First-principles data

formula  symmetry  method  RPA energy released on H$_{2}$ uptake [eV per molecule]
Ti2MoPb  P4/mmm  the RPA on a reaction (on r2SCAN's orbitals)  1.12